Simulation summary

r2SCAN gives triclinic bikitaite (Li2Al2Si4O11(OH)2·H2O) a bulk modulus K of 50 GPa.